Computed values

PBEsol run on Pt2Ni2SiGe3 (I4mm) finished: energy of mixing from PtNiSi2 and PtNiGe2 in the P4mm structure = 9.563 meV/atom